First-principles data

formula, space group, method, result
K2TlNbBr8, "P-1, triclinic", r2SCAN+rVV10, volume of the conventional unit cell 397.0 Å³; number of atoms in the cell 12
Y2PtSi, P21/m, DFT (r2SCAN), volume of the conventional unit cell (8 atoms) 180.1 Å³
Sn2GeSi, "P-4m2, tetragonal", DFT (PBEsol), volume of the conventional unit cell (4 atoms) 110.8 Å³; volume per atom 27.69 Å³
GaBiTe2, "R-3m, rhombohedral", DFT (r2SCAN), "volume of the conventional unit cell (hexagonal axes, Z = 3) 373.3 Å³; volume per atom 31.11 Å³"
TiCu2, "P6/mmm, hexagonal", BEEF-vdW, volume of the conventional unit cell 40.86 Å³; number of atoms in the cell 3
NdAlO3 (neodymium aluminum oxide), "R-3c, rhombohedral", r2SCAN0, volume of the conventional unit cell (hexagonal axes) 312.9 Å³; number of atoms in the cell 30
LiBiO2, "P-6m2, hexagonal", SevenNet-0+D3(BJ) (machine-learned potential), volume of the conventional unit cell 61.88 Å³; number of formula units Z 1
Co8PtIr, "P3m1, trigonal", SevenNet-0 (machine-learned potential), volume of the conventional unit cell (Z = 1) 119.8 Å³
fluorite-type Al2Cu, "Fm-3m, cubic", DFT (PBEsol), volume of the conventional unit cell 189.0 Å³; number of atoms in the cell 12
NiNbS2, P63mc, DFT (r2SCAN), volume of the conventional unit cell (8 atoms) 125.5 Å³
BiSb3Te6, "R3m, rhombohedral", DFT (LDA), "volume of the conventional unit cell (hexagonal axes, Z = 3) 942.7 Å³"
ZnSiP2 (zinc silicon diphosphide), "R3m, rhombohedral", MACE-MPA-0 (machine-learned potential), "volume of the conventional unit cell (hexagonal axes, Z = 3) 234.6 Å³; volume per atom 19.55 Å³"
CuIn4, "C2/m, monoclinic", DFT (PBEsol), volume of the conventional unit cell 223.6 Å³; number of formula units Z 2
alpha-diboron trioxide, -, DFT (r2SCAN), volume of the conventional unit cell 137.4 Å³; number of formula units Z 3
B4NP3, "R3m, rhombohedral", GFN1-xTB (tight binding), volume of the conventional unit cell (hexagonal axes) 251.7 Å³; number of atoms in the cell 24
Ca4BiTe2Cl, "I4/mmm, tetragonal", DFT (PBEsol), volume of the conventional unit cell (Z = 2) 485.9 Å³
AgTe, "P6_3mc, hexagonal", DFT (PBE), volume of the conventional unit cell (Z = 2) 125.4 Å³
CuBaOH, P4/nmm, DFT (PBEsol), volume of the conventional unit cell 110.3 Å³; number of atoms in the cell 8
Na2Nb2Si3O12, "C2/c, monoclinic", DFT (r2SCAN), volume of the conventional unit cell (Z = 4) 1010 Å³
Ho2VFeO6, "P2_1/c, monoclinic", PBE+U, volume of the conventional unit cell (20 atoms) 230.0 Å³
FeCoNi2B2, "Fmm2, orthorhombic", DFT (PBE), volume of the conventional unit cell 212.3 Å³; number of atoms in the cell 24
CaF2-type nickel disilicide, -, DFT (LDA), volume of the conventional unit cell 154.0 Å³; number of formula units Z 4
Ca6PdBi2, "P-62m, hexagonal", DFT (r2SCAN), volume of the conventional unit cell (9 atoms) 280.0 Å³; volume per atom 31.12 Å³
ZnSnSCl2, Cmcm, rev-vdW-DF2, volume of the conventional unit cell (Z = 4) 449.4 Å³